According to r2SCAN, monoclinic Ti2Pd3Au2 (C2/m, No. 12) has a Bader partial charge averaged over Ti sites of 1.58 e, a Bader partial charge averaged over Pd sites of -0.47 e and a Bader partial charge averaged over Au sites of -0.87 e.

At the r2SCAN level, orthorhombic Ir2CuB (Cmcm, No. 63) shows an Ir 5d projected DOS at the Fermi level (states/eV per Ir atom) of 0.95, a Cu 3d projected DOS at the Fermi level (states/eV per Cu atom) of 0.31 and a B 2p projected DOS at the Fermi level (states/eV per B atom) of 0.064.